Calculated properties

[r2SCAN] AgPtY2 [P4/mmm, No. 123]: density of states within about 0.2 eV of the Fermi level = 0.634 states/eV per atom, mean Fermi velocity = 6.128 10⁵ m/s, Drude plasma energy (mean over directions) = 5.844 eV, Drude plasma energy (in the basal plane) = 5.902 eV, Drude plasma energy (along c) = 5.728 eV, resistivity times mean free path, ρλ (mean over directions) = 9.695 10⁻¹⁶ Ω m²
[r2SCANh] Bi8O48PbSr16Y7 [P-1, No. 2] (remark: the magnetic order is undecided): net moment = 0.01 μB/atom
[r2SCAN] MnN2Sc [C2/m, No. 12] (remark: elastically unstable): density = 5.13 g/cm³
[r2SCAN] Bi8Cu7S15 [Pm]: energy of formation = -0.29 eV/atom
[PET-OMAD-S (machine-learned potential)] HfN6Nb2Ta3 [P3m1, No. 156], N_i^0, 48-atom cell, chemical potentials of the pure elements: defect formation energy = 3.93 eV
[PBEsol] O3W [Pnma, No. 62]: density = 7.174 g/cm³, mean distance to the nearest neighbour = 1.900 Å, lattice constant a = 5.370 Å, lattice constant b = 7.521 Å, lattice constant c = 5.315 Å, mean distance from the W site to its 6 nearest neighbours = 1.900 Å; vs measured: O3W (P21/c): density 7.16 g/cm³ (crystalline, approximate)
[PBEsol] CaCuMg [P21/c, No. 14]: energy of formation = -0.11 eV/atom
[HSE06] La2NiO6Pt [C2/m, No. 12], 120° spiral magnetic order: largest spin moment on one atom = 1.675 μB
[r2SCAN] Ag6AuBi [P-6m2, No. 187]: states at the Fermi level per eV per atom of its element (Ag 4d) = 0.042, states at the Fermi level per eV per atom of its element (Au 5d) = 0.048, states at the Fermi level per eV per atom of its element (Bi 6s) = 0.047, states at the Fermi level per eV per atom of its element (Bi 6p) = 0.52
[PBEsol] CoI6Sr2 [C2/m, No. 12] (remark: doubtful: it includes the strain energy of another functional's geometry): energy of formation = -1.27 eV/atom
[r2SCAN+rVV10 with HSE06 band edges] Ba2P2Se6 [P21/c], As on Se's site, site 4e at 0.33 0.52 0.26: zero phonon line (electron capture at charge 0) = 1.75 eV, relaxation energy (electron capture at charge 0) = 0.40 eV, mean phonon energy (electron capture at charge 0) = 30 meV, lower bound on the Huang Rhys factor (electron capture at charge 0) = 13.4, classical barrier to nonradiative capture (electron capture at charge 0) = 1.12 eV, emission peak if radiative (electron capture at charge 0) = 1.35 eV
[r2SCAN+rVV10] cubic K2O(111)/cubic Si(111) stack: shortest distance across = 3.34 Å
[HSE06] Ba4Nb1.75Ta0.25O9 [P63/m, No. 176], random substitutional alloy: gaps to the conduction edge at other points (Γ) = 5.45 eV
[MACE-MPA-0 (machine-learned potential)] CrIr3Mn3V [P-6m2, No. 187]: volume = 12.9 Å³/atom
[r2SCAN with spin–orbit coupling] KNaO8Re2 [C2/m, No. 12]: valence spin splitting = 0.00 meV, valence spin splitting coefficient α = 0.00 eV Å, conduction spin splitting = 0.00 meV, conduction spin splitting coefficient α = 0.00 eV Å
[r2SCAN] Co3Ti on amorphous ZrO2 (remark: a learned potential made the glass): work function of the parted electrode = 3.976 eV, unrelaxed work of separation = 2.944 J/m²